DFT results

ScW2(210) slab (space group Fd-3m) by r2SCAN meta-GGA => work function 3.62 eV
Hf4SnSe9Te (space group Cm), two-dimensional crystal, 1L by DFT-LDA (remark: doubtful) => work function 5.55 eV
CdSnAs2 (space group P-4m2), (101) surface, ending in 2 As over CdSn by r2SCAN+rVV10 => work function 5.49 eV
LaHg2(11-22) slab (space group P6/mmm) by r2SCAN meta-GGA => work function 3.30 eV